DFT results

rhombohedral Mn3Ge2O(PO4)6 in R-3, rhombohedral by r2SCAN+U → magnetic moment per formula unit 0.00 μB
tetragonal HfSc2MnRu2 in I4/mmm, tetragonal by vdW-DF2 (remark: another spin order may be lower) → net magnetic moment 1.72 μB per formula unit
tetragonal Ni4BeB in I422, tetragonal by r2SCAN → total magnetic moment 0.00 μB/formula unit
monoclinic AgSi2P3 in Cc, monoclinic by r2SCAN+rVV10 → total spin moment 0.00 μB/formula unit
Fe2Ni in P-3m1 by LDA → magnetic moment 5.57 μB/formula unit
tetragonal Zn3GeP2Se2 in I-42d, tetragonal by r2SCAN+rVV10 → total magnetic moment 0.00 μB per formula unit
Na2PaCl6 in P42/mnm by r2SCAN+rVV10 → magnetic moment per formula unit 1.00 μB
ThCr2Si2-type BaPd2As2 by PBE → magnetic moment per formula unit 0.00 μB
tetragonal Si3As4 in I-42m, tetragonal by r2SCAN+rVV10 → total magnetic moment per formula unit 0.00 μB
tetragonal NaCu4P2 in P4_2/mnm, tetragonal by r2SCAN → total spin moment per formula unit 0.00 μB
hexagonal MnB2 in P6_3/mmc, hexagonal by r2SCAN+SOC (remark: other calculations of this phase find no net moment) → net magnetic moment per formula unit 1.87 μB
LaLuTiO5 in Pnma by HSE06 → net magnetic moment 0.00 μB/formula unit
rhombohedral MgNiAl6V6O24(AsO4)2 in R3, rhombohedral by r2SCAN+rVV10 → net moment per formula unit 0.00 μB
BaYFe4O7 in C2 by r2SCAN+U → magnetic moment 0.00 μB/formula unit
rhombohedral Ca12Bi7ScGe12O48 in R-3, rhombohedral by r2SCANh → total magnetic moment 0.00 μB/formula unit
Li2HfI6 in C2 by r2SCAN+rVV10 → total spin moment 0.00 μB per formula unit
Lu3B2N2 in R-3m by r2SCAN → total spin moment 0.00 μB/formula unit
rhombohedral CsNa2FeF6 in R-3, rhombohedral by r2SCAN+U → magnetic moment per formula unit 0.00 μB
monoclinic Y4NiS3 in P2/c, monoclinic by r2SCAN → net moment 0.00 μB per formula unit
cubic FeIr7 in Fm-3m, cubic by r2SCAN → total magnetic moment per formula unit 0.00 μB
orthorhombic W3Co3Pt2 in Pmm2, orthorhombic by r2SCAN (remark: another spin order may be lower) → net moment 5.33 μB per formula unit
tetragonal PtNi3 in I4/mmm, tetragonal by r2SCAN → magnetic moment 2.76 μB per formula unit
tetragonal NaI4Br5 in I-4, tetragonal by PBE → total spin moment per formula unit 0.00 μB
tetragonal H4Pb2CuO4I2 in P4mm, tetragonal by r2SCAN (remark: another spin order may be lower) → total magnetic moment per formula unit 1.00 μB